formula  symmetry  case  method  remark  electronic heat capacity coefficient γ [mJ/(mol K²)]
Ti2Ag3  C2/m  -  PBEsol+DMFT  -  33.050
strontium palladium iron phosphide SrPdFeP2  F222  -  PBEsol+DMFT  -  48.940
rhodium platinum germanide RhPtGe  F-43m  -  PBEsol+DMFT  -  2.637
L21 TaCo2Al  -  (001) biaxial strain, ε = -0.75%  PBEsol+DMFT  -  20.208
Ni-Cu-Al compound NiCu2Al3  P-3m1  -  PBEsol+DMFT  -  2.700
MgNiP  P4/nmm  (100) surface, 11.3 Å film  PBEsol+DMFT  -  5.547
RuCo5Cu2  Immm  +1.5% shear strain between [001] and [100]  PBEsol+DMFT  -  132.40
Ru-Co-Al compound Ru3Co2Al5  R-3m  -  PBEsol+DMFT  -  17.30
Ru-Al compound Ru3Al5  I4mm  -  PBEsol+DMFT  -  7.072
titanium bismuth scandium oxide TiBi2ScO6  R3  using the TiBi2FeO6 cell parameters  PBEsol+DMFT  -  23.69
Ti-Cu-Al compound TiCuAl3  P3m1  -  PBEsol+DMFT  -  8.180
ZrCoGa  P-62m  -  PBEsol+DMFT  -  5.979
hafnium tantalum molybdenum germanide HfTaMo2Ge2  P4mm  -  PBEsol+DMFT  -  10.482
Cr-Rh-Au compound CrRhAu  P4/nmm  -  PBEsol+DMFT  not the ground state  23.166
W-Ti compound W2Ti  Cmcm  -  PBEsol+DMFT  -  6.132
Y-Co-Ga compound Y3Co2Ga  P4/mmm  -  PBEsol+DMFT  -  27.576
MoTiAl2  P4/mmm  -  PBEsol+DMFT  -  6.460
Nb-Pt-Al compound Nb2PtAl3  Cmmm  -  PBEsol+DMFT  -  4.590
Cr3Si-type Mo3Si  -  -  PBEsol+DMFT  -  4.972
barium nickel silicide BaNiSi2  P21/m  -  PBEsol+DMFT  -  6.740
cobalt platinum palladium silicide Co2PtPdSi2  P-4m2  -  PBEsol+DMFT  -  10.206
BaRuAs  P4/nmm  -  PBEsol+DMFT  -  5.553
Y-Ru-In compound Y3Ru2In  P4/mmm  -  PBEsol+DMFT  -  8.016
LaCo2AsN  Cmcm  (100) facet, 7.5 Å thick  PBEsol+DMFT  -  21.475
Zr3Co2Cu3  P-62m  -  PBEsol+DMFT  -  20.528
Hf2VS2Se4  P-3m1  +1.6% uniaxial strain parallel to [0001]  PBEsol+DMFT  -  27.891
Sc-Fe-Al compound Sc4FeAl3  P4/mmm  -  PBEsol+DMFT  -  8.176
Ti5Si  R32  at 7.5 GPa  PBEsol+DMFT  -  13.344
Ti2GaC MAX phase  -  -  PBEsol+DMFT  -  3.440
Ti3In  Pm-3m  -  PBEsol+DMFT  -  12.732
Mo-V compound MoV4  I4/m  -  PBEsol+DMFT  -  20.730
Ca-Co-Ir-Pb compound Ca4Co3Ir3Pb2  R-3m  -  PBEsol+DMFT  -  179.0